Simulation summary

Ba4YNb3O12 (space group Im-3m) by HSE06 hybrid DFT -> sizes of the largest moments within atomic spheres (Nb) 0.30 μB
La4Ce3AcN8 (space group R-3m) by HSE06 hybrid DFT -> sizes of the largest moments within atomic spheres (Ce) 0.82 μB
AlZr4S8 (space group F-43m) by HSE06 hybrid DFT -> sizes of the largest moments within atomic spheres (Zr) 0.20 μB
Cu2MnZr8(PO4)12 (space group P-1) by HSE06 hybrid DFT -> sizes of the largest moments within atomic spheres (Mn) 4.44 μB
orthorhombic yttrium chromite by HSE06 hybrid DFT -> sizes of the largest moments within atomic spheres (Cr) 2.41 μB [measured: ordered moment = 3 μB (orthorhombic perovskite, for Cr, neutron diffraction)]
CoPO3F·3H2O (space group P-1) by HSE06 hybrid DFT -> sizes of the largest moments within atomic spheres (Co) 2.67 μB
Sr2Fe2(PO4)3F2 (space group P-1) by HSE06 hybrid DFT -> sizes of the largest moments within atomic spheres (Fe) 4.01 μB, sizes of the largest moments within atomic spheres (O) 0.14 μB
Sr12Co10O27 (space group P1) by HSE06 hybrid DFT -> sizes of the largest moments within atomic spheres (Co) 2.70 μB, sizes of the largest moments within atomic spheres (O) 0.23 μB